Formula & Symmetry & System & Method & Remark & Enthalpy of formation [eV atom⁻¹] \\
\hline
NbW$_{2}$Se$_{4}$Te$_{2}$ & No. 156 & - & mBEEF & doubtful: it includes the strain energy of another functional's geometry & -0.4 \\
Ni$_{4}$Ca$_{2}$GeSi & No. 164 & - & r²SCAN & - & -0.5 \\
Sn$_{3}$SSe$_{3}$Te$_{2}$ & No. 156 & P3m1 ordering, 12% unlike pairs & r2SCAN+D3(BJ) & - & -0.3 \\
Sc-Ni-Pt-Au compound Sc$_{4}$Ni$_{2}$PtAu & No. 166 & - & r²SCAN & - & -0.8 \\
Cd$_{4}$As$_{2}$I$_{3}$ & No. 205 & - & r2SCANh & - & -0.5 \\
AgVO$_{3}$ (silver metavanadate) & No. 63 & - & r²SCAN & - & -1.8 \\
AuIrTe$_{4}$ (gold iridium telluride) & No. 10 & - & r2SCANh & - & -0.3 \\
BaZnTiSe$_{4}$ (barium zinc titanium selenide) & No. 125 & - & r2SCAN+D3(BJ)+SOC & doubtful: it includes the strain energy of another functional's geometry & -1.5 \\
PaBr$_{11}$ (protactinium bromide) & No. 2 & - & r2SCAN+rVV10 & - & -0.8 \\
ZrPt2SSe5 & P3m1 & - & r2SCAN+D3(BJ) & - & -0.8 \\
BaSn2S4 & Pnma & - & r2SCAN+rVV10 & - & -1.0 \\
Sc-Pd-Zn-Ga compound ScPd$_{2}$ZnGa$_{2}$ & No. 164 & - & r²SCAN & - & -0.6 \\
Pd-Bi compound Pd$_{5}$Bi$_{4}$ & No. 87 & - & r²SCAN & - & -0.2 \\
AlInPSb & No. 17 & - & r²SCAN & - & -0.3 \\
Sc3N2 & P-3m1 & no spin & r²SCAN & - & -1.7 \\
CaLaNiSi (calcium lanthanum nickel silicide) & No. 160 & - & r2SCAN+rVV10 & - & -0.5 \\
Hf$_{2}$CS$_{2}$ & No. 164 & - & rev-vdW-DF2 & - & -1.3 \\
Ru-Rh compound Ru$_{3}$Rh$_{2}$ & No. 11 & - & r²SCAN & - & 0.1 \\
AgF (silver(I) fluoride) & - & 2D slab & r²SCAN & - & -1.0 \\
NaLiMg2Sb2O8 & I-4 & - & r²SCAN & - & -2.1 \\
Rb2NbSBr5 & I4mm & - & r2SCAN+rVV10 & - & -1.5 \\
Mg-Ag-Cd compound Mg$_{3}$Ag$_{2}$Cd$_{3}$ & No. 189 & - & r²SCAN & - & -0.1 \\
K$_{2}$SeCl$_{2}$Br$_{4}$ & No. 87 & - & HSE & - & -1.0 \\
AuGeSb & No. 216 & - & DFT-LDA & - & 0.0 \\
TaNb$_{2}$Te$_{6}$ (tantalum niobium telluride) & No. 8 & - & r2SCAN+rVV10 & - & -0.5 \\
Nb4CuGaC2 & P-6m2 & - & SevenNet-0 (machine-learned potential) & - & -0.4 \\
Ta2NbFe8Ga & P3m1 & - & r²SCAN & - & -0.1 \\
PtMoS$_{4}$ (platinum molybdenum sulfide) & No. 12 & - & DFT-LDA & doubtful: it includes the strain energy of another functional's geometry & -0.5 \\
Sr$_{2}$AlNbO$_{6}$ (strontium aluminum niobate) & No. 225 & - & r²SCAN & - & -3.3 \\
Y$_{2}$Ir$_{4}$AlGe$_{3}$ (yttrium iridium aluminum germanide) & No. 115 & - & r²SCAN & - & -0.9 \\
Sc-In compound Sc$_{7}$In & No. 225 & - & SOGGA & - & -0.1 \\
InAg$_{2}$SbO$_{6}$ & No. 10 & - & r2SCAN+rVV10 & - & -1.1 \\